Computed values

YbPd2SiP (I4mm) / DFT-r2SCAN / 5d orbital population per Yb atom (occupied states): 1.9 / 4f orbital population per Yb atom (occupied states): 13.7 / DOS-weighted average of E − EF over occupied Yb 4f states: -0.33 eV / 4d orbital population per Pd atom (occupied states): 9.2 / DOS-weighted average of E − EF over occupied Pd 4d states: -3.82 eV / 3p orbital population per Si atom (occupied states): 2.7
CaZrSi6O15·2H2O (C2/m) / DFT-r2SCAN / 2p orbital population per O atom (occupied states): 5.2 / centre of gravity of the occupied O 2p states with respect to the top of the valence band: -2.83 eV
AlNiMgLa (Amm2, No. 38) / DFT-r2SCAN / 5d orbital population per La atom (occupied states): 2.6 / DOS-weighted average of E − EF over occupied La 5d states: -2.28 eV / 4f orbital population per La atom (occupied states): 0.2 / DOS-weighted average of E − EF over occupied La 4f states: -1.60 eV / 3d orbital population per Ni atom (occupied states): 8.9 / DOS-weighted average of E − EF over occupied Ni 3d states: -2.09 eV
Pt6Rh5Ni (Immm, No. 71) / DFT-r2SCAN / 3d orbital population per Ni atom (occupied states): 8.7 / DOS-weighted average of E − EF over occupied Ni 3d states: -2.11 eV / 4d orbital population per Rh atom (occupied states): 8.2 / DOS-weighted average of E − EF over occupied Rh 4d states: -2.79 eV / 5d orbital population per Pt atom (occupied states): 8.9 / DOS-weighted average of E − EF over occupied Pt 5d states: -3.80 eV
InSr4Ge3 (Pmm2, No. 25) / DFT-r2SCAN / 5s orbital population per In atom (occupied states): 1.4 / DOS-weighted average of E − EF over occupied In 5s states: -5.30 eV / 5p orbital population per In atom (occupied states): 2.8 / DOS-weighted average of E − EF over occupied In 5p states: -1.58 eV / 4s orbital population per Ge atom (occupied states): 1.6 / DOS-weighted average of E − EF over occupied Ge 4s states: -8.14 eV
Ni6MgLa12 (Im-3, No. 204) / DFT-r2SCAN / 5d orbital population per La atom (occupied states): 2.3 / DOS-weighted average of E − EF over occupied La 5d states: -1.51 eV / 4f orbital population per La atom (occupied states): 0.2 / DOS-weighted average of E − EF over occupied La 4f states: -1.40 eV / 3d orbital population per Ni atom (occupied states): 8.8 / DOS-weighted average of E − EF over occupied Ni 3d states: -2.10 eV
Al5PdNi4 (P4/mmm, No. 123) / DFT-r2SCAN / 3d orbital population per Ni atom (occupied states): 9.0 / DOS-weighted average of E − EF over occupied Ni 3d states: -2.39 eV / 4d orbital population per Pd atom (occupied states): 9.4 / DOS-weighted average of E − EF over occupied Pd 4d states: -4.16 eV / 3p orbital population per Al atom (occupied states): 2.4 / DOS-weighted average of E − EF over occupied Al 3p states: -4.54 eV
ZrPd2Sb (P63/mmc, No. 194) / DFT-r2SCAN / 4d orbital population per Pd atom (occupied states): 9.3 / DOS-weighted average of E − EF over occupied Pd 4d states: -3.65 eV / 4d orbital population per Zr atom (occupied states): 2.9 / DOS-weighted average of E − EF over occupied Zr 4d states: -2.39 eV / 5s orbital population per Sb atom (occupied states): 1.5 / DOS-weighted average of E − EF over occupied Sb 5s states: -10.38 eV
FeSbO2Cl (P1, No. 1) / r²SCAN+U+rVV10 / 3d orbital population per Fe atom (occupied states): 6.2 / centre of gravity of the occupied Fe 3d states with respect to the top of the valence band: -3.76 eV / 5s orbital population per Sb atom (occupied states): 1.6 / centre of gravity of the occupied Sb 5s states with respect to the top of the valence band: -6.95 eV / 5p orbital population per Sb atom (occupied states): 1.5 / centre of gravity of the occupied Sb 5p states with respect to the top of the valence band: -4.48 eV
Pd8Cu2In (C2/m) / DFT-r2SCAN / 4d orbital population per Pd atom (occupied states): 9.4 / DOS-weighted average of E − EF over occupied Pd 4d states: -2.50 eV / 3d orbital population per Cu atom (occupied states): 9.8 / DOS-weighted average of E − EF over occupied Cu 3d states: -1.98 eV / 5s orbital population per In atom (occupied states): 1.1 / DOS-weighted average of E − EF over occupied In 5s states: -6.37 eV
Np2PaNa3Te6 (C2/m, No. 12) / r²SCAN+rVV10 / 5s orbital population per Te atom (occupied states): 1.7 / DOS-weighted average of E − EF over occupied Te 5s states: -11.71 eV / 5p orbital population per Te atom (occupied states): 4.6 / DOS-weighted average of E − EF over occupied Te 5p states: -3.32 eV
AlIr4Y2Si3 (P-4m2, No. 115) / DFT-r2SCAN / 4d orbital population per Y atom (occupied states): 2.0 / DOS-weighted average of E − EF over occupied Y 4d states: -3.00 eV / 5d orbital population per Ir atom (occupied states): 8.2 / DOS-weighted average of E − EF over occupied Ir 5d states: -3.40 eV / 3p orbital population per Al atom (occupied states): 2.1 / DOS-weighted average of E − EF over occupied Al 3p states: -4.11 eV
RbHIBr (Pm) / r²SCAN+rVV10 / 4p orbital population per Br atom (occupied states): 5.4 / centre of gravity of the occupied Br 4p states with respect to the top of the valence band: -2.04 eV
MoSb2Se (P21/c, No. 14) / DFT-r2SCAN / 4d orbital population per Mo atom (occupied states): 5.3 / DOS-weighted average of E − EF over occupied Mo 4d states: -3.10 eV / 5s orbital population per Sb atom (occupied states): 1.7 / DOS-weighted average of E − EF over occupied Sb 5s states: -9.65 eV / 5p orbital population per Sb atom (occupied states): 3.2 / DOS-weighted average of E − EF over occupied Sb 5p states: -3.35 eV
strontium orthoborate (R-3c, No. 167) / DFT-r2SCAN / 2p orbital population per B atom (occupied states): 1.0 / centre of gravity of the occupied B 2p states with respect to the top of the valence band: -3.73 eV / 2p orbital population per O atom (occupied states): 5.1 / centre of gravity of the occupied O 2p states with respect to the top of the valence band: -2.02 eV
NpIn3Br7 (Cm, No. 8) / r²SCAN+U / 5s orbital population per In atom (occupied states): 1.9 / centre of gravity of the occupied In 5s states with respect to the top of the valence band: -2.45 eV / 5p orbital population per In atom (occupied states): 0.8 / 6d orbital population per Np atom (occupied states): 2.1 / 5f orbital population per Np atom (occupied states): 3.8 / centre of gravity of the occupied Np 5f states with respect to the top of the valence band: -2.08 eV
MnSrF4 (Cmc21, No. 36) / r²SCAN+U / 3d orbital population per Mn atom (occupied states): 5.2 / centre of gravity of the occupied Mn 3d states with respect to the top of the valence band: -1.65 eV / 2p orbital population per F atom (occupied states): 5.8 / centre of gravity of the occupied F 2p states with respect to the top of the valence band: -4.15 eV
Zn3Pt2 (C2/m, No. 12) / DFT-r2SCAN / 5d orbital population per Pt atom (occupied states): 9.3 / DOS-weighted average of E − EF over occupied Pt 5d states: -3.31 eV / 3d orbital population per Zn atom (occupied states): 10 / DOS-weighted average of E − EF over occupied Zn 3d states: -7.44 eV
NpZn2Ba3O9 (P-3m1, No. 164) / DFT-r2SCAN / 5f orbital population per Np atom (occupied states): 3.5 / DOS-weighted average of E − EF over occupied Np 5f states: -3.04 eV / 2p orbital population per O atom (occupied states): 5.0 / DOS-weighted average of E − EF over occupied O 2p states: -2.62 eV
Ga3Mg8Ge2 (Cmmm, No. 65) / DFT-r2SCAN / 4p orbital population per Ge atom (occupied states): 4.4 / DOS-weighted average of E − EF over occupied Ge 4p states: -2.55 eV
LaSrGe3 (Cmcm, No. 63) / DFT-r2SCAN / 4p orbital population per Ge atom (occupied states): 3.0 / DOS-weighted average of E − EF over occupied Ge 4p states: -2.94 eV
Co6La12Sb (Im-3, No. 204) / DFT-r2SCAN / 5s orbital population per Sb atom (occupied states): 1.6 / DOS-weighted average of E − EF over occupied Sb 5s states: -9.27 eV / 5p orbital population per Sb atom (occupied states): 3.8 / DOS-weighted average of E − EF over occupied Sb 5p states: -2.57 eV
Zn2Mg5Ba (Immm, No. 71) / DFT-r2SCAN / 5p orbital population per Ba atom (occupied states): 6.0 / DOS-weighted average of E − EF over occupied Ba 5p states: -13.75 eV / 3d orbital population per Zn atom (occupied states): 10 / DOS-weighted average of E − EF over occupied Zn 3d states: -7.32 eV
ScVF7 (Cmcm) / r²SCAN+U / 3d orbital population per Sc atom (occupied states): 0.9 / centre of gravity of the occupied Sc 3d states with respect to the top of the valence band: -4.68 eV / 3d orbital population per V atom (occupied states): 2.7 / centre of gravity of the occupied V 3d states with respect to the top of the valence band: -3.99 eV / 2p orbital population per F atom (occupied states): 5.5 / centre of gravity of the occupied F 2p states with respect to the top of the valence band: -3.87 eV
MoAg2I4O14 (C2/c, No. 15) / DFT-r2SCAN / 2p orbital population per O atom (occupied states): 4.8 / centre of gravity of the occupied O 2p states with respect to the top of the valence band: -3.52 eV
Pd5GeSb (P4/mmm, No. 123) / DFT-r2SCAN / 4d orbital population per Pd atom (occupied states): 9.3 / DOS-weighted average of E − EF over occupied Pd 4d states: -3.28 eV / 4s orbital population per Ge atom (occupied states): 1.4 / DOS-weighted average of E − EF over occupied Ge 4s states: -9.82 eV / 4p orbital population per Ge atom (occupied states): 2.8 / DOS-weighted average of E − EF over occupied Ge 4p states: -4.22 eV
Ga6IrY2 (C2/m, No. 12) / DFT-r2SCAN / 4p orbital population per Ga atom (occupied states): 2.1 / DOS-weighted average of E − EF over occupied Ga 4p states: -3.53 eV
Fe4NbSi2 (P42/mnm, No. 136) / DFT-r2SCAN / 4d orbital population per Nb atom (occupied states): 4.4 / DOS-weighted average of E − EF over occupied Nb 4d states: -2.52 eV / 3d orbital population per Fe atom (occupied states): 6.8 / DOS-weighted average of E − EF over occupied Fe 3d states: -2.66 eV / 3p orbital population per Si atom (occupied states): 3.2 / DOS-weighted average of E − EF over occupied Si 3p states: -4.15 eV
InLaK2I6 (R3, No. 146) / r²SCAN+rVV10 / 3p orbital population per K atom (occupied states): 6.0 / centre of gravity of the occupied K 3p states with respect to the top of the valence band: -13.45 eV / 5d orbital population per La atom (occupied states): 1.7 / 4f orbital population per La atom (occupied states): 0.2 / centre of gravity of the occupied La 4f states with respect to the top of the valence band: -1.48 eV / 5s orbital population per In atom (occupied states): 1.9
Ti5B6 (Cmmm, No. 65) / DFT-r2SCAN / 3d orbital population per Ti atom (occupied states): 2.8 / DOS-weighted average of E − EF over occupied Ti 3d states: -1.94 eV / 2p orbital population per B atom (occupied states): 2.6 / DOS-weighted average of E − EF over occupied B 2p states: -3.82 eV
W3ZrTl2O12 (R-3m, No. 166) / DFT-r2SCAN / 5d orbital population per W atom (occupied states): 3.0 / centre of gravity of the occupied W 5d states with respect to the top of the valence band: -4.11 eV / 2p orbital population per O atom (occupied states): 4.8 / centre of gravity of the occupied O 2p states with respect to the top of the valence band: -2.20 eV
KPaTiO5 (C2/c) / DFT-r2SCAN / 3d orbital population per Ti atom (occupied states): 2.0 / centre of gravity of the occupied Ti 3d states with respect to the top of the valence band: -2.36 eV / 2p orbital population per O atom (occupied states): 4.7 / centre of gravity of the occupied O 2p states with respect to the top of the valence band: -1.76 eV